Computed values

Calculations on CaMgSn₃S₈ (R3m, #160) with r2SCAN yield a density ρ of 3.57 g/cm3 and a cohesive energy of 3.77 eV/atom.

With r2SCAN, we obtain for Tb₆OsIr (I222, #23) (spin-restricted) a density ρ of 10.67 g/cm3 and a total DOS at the Fermi energy of 0.844 per eV per atom.

Calculations on FeMoF6 (I4/m) with r²SCAN+U yield a density ρ of 3.68 g/cm3 and a formation energy with respect to competing phases of 18 meV atom⁻¹.

With r²SCAN+rVV10, we obtain for LaScSb (I4/mmm, #139) a density ρ of 5.91 g/cm3, a formation energy with respect to competing phases of -33 meV atom⁻¹ and a cohesive energy of 4.79 eV/atom.

Calculations on ZrCu₂Be₂Al (Cmmm, #65) with r2SCAN yield a density ρ of 5.70 g/cm3, a formation energy with respect to competing phases of 48 meV atom⁻¹, a cohesive energy of 4.40 eV/atom and a total DOS at the Fermi energy of 0.46 per eV per atom.

Calculations on Rb₄Ta₃SbO₁₂ (R3m, #160) with r2SCAN yield a density ρ of 7.59 g/cm3, a formation energy with respect to competing phases of 39 meV atom⁻¹ and a cohesive energy of 5.71 eV/atom.

Calculations on L10 CoNi (P4/mmm, #123) with r2SCAN yield a density ρ of 9.19 g/cm3, a formation energy with respect to competing phases of 3 meV atom⁻¹, a cohesive energy of 4.70 eV/atom and a total DOS at the Fermi energy of 0.62 per eV per atom.

With r²SCAN+rVV10, we obtain for KNa2Li2Bi4 (I4/mmm) a density ρ of 6.48 g/cm3, a formation energy with respect to competing phases of 37 meV atom⁻¹, a cohesive energy of 2.28 eV/atom and a total DOS at the Fermi energy of 0.29 per eV per atom.